DFT results

According to DFT (r2SCAN), NaPbF5 (C2/c) has a formation energy relative to the convex hull of 21 meV atom⁻¹, a cohesive energy (E_coh) of 3.56 eV per atom, a density of 4.63 g/cm3 and a ΔH_f (incl. SOC) of -2.330 eV per atom.
According to r2SCAN+rVV10, CoHf6Br15 (Im-3m) has a formation energy relative to the convex hull of 0.0 meV atom⁻¹, a cohesive energy (E_coh) of 4.55 eV per atom, a density of 6.52 g/cm3 and a ΔH_f (incl. SOC) of -1.481 eV per atom.
At the r2SCAN+rVV10 level, Ac6MnSi2S14 (P3) shows a formation energy relative to the convex hull of 0.0 meV atom⁻¹, a cohesive energy (E_coh) of 5.49 eV per atom, a density of 5.54 g/cm3 and a ΔH_f (incl. SOC) of -2.046 eV per atom.
According to r2SCAN+U, monoclinic K2Ni(NO3)4 (Cc) has a formation energy relative to the convex hull of 0.0 meV atom⁻¹ and a density of 2.42 g/cm3.
According to r2SCAN+rVV10, orthorhombic Cs2PoS2 (Cmc21) has a formation energy relative to the convex hull of 0.0 meV atom⁻¹, a cohesive energy (E_coh) of 3.04 eV per atom, a density of 5.08 g/cm3 and a ΔH_f (incl. SOC) of -0.996 eV per atom.
At the r2SCAN+rVV10 level, monoclinic Na2PmDyTe4 (P2/m) (remark: 4f levels left out) shows a formation energy relative to the convex hull of 2 meV atom⁻¹, a density of 5.66 g/cm3 and a ΔH_f (incl. SOC) of -1.558 eV per atom.
At the DFT (r2SCAN) level, rhombohedral Pu4ZrO10 (R-3m) shows a formation energy relative to the convex hull of 29 meV atom⁻¹, a cohesive energy (E_coh) of 6.72 eV per atom and a density of 10.68 g/cm3.
According to r2SCAN+rVV10, monoclinic MgPtCl6 (C2/m) has a formation energy relative to the convex hull of 42 meV atom⁻¹, a cohesive energy (E_coh) of 3.17 eV per atom, a density of 3.92 g/cm3 and a ΔH_f (incl. SOC) of -1.204 eV per atom.
At the DFT (r2SCAN) level, trigonal BaAlOsO6 (P312) shows a formation energy relative to the convex hull of 21 meV atom⁻¹, a cohesive energy (E_coh) of 5.63 eV per atom, a density of 5.88 g/cm3 and a ΔH_f (incl. SOC) of -2.210 eV per atom.
At the DFT (r2SCAN) level, hexagonal La3CoGaS7 (P63) shows a formation energy relative to the convex hull of 3 meV atom⁻¹, a cohesive energy (E_coh) of 5.18 eV per atom and a density of 4.67 g/cm3.
At the DFT (r2SCAN) level, trigonal NaEuGdH6 (P3) shows a formation energy relative to the convex hull of 0.0 meV atom⁻¹, a cohesive energy (E_coh) of 2.96 eV per atom and a density of 5.10 g/cm3.
According to DFT (r2SCAN), SrCrN2 (P21/c) has a formation energy relative to the convex hull of 82 meV atom⁻¹, a cohesive energy (E_coh) of 4.67 eV per atom and a density of 4.69 g/cm3.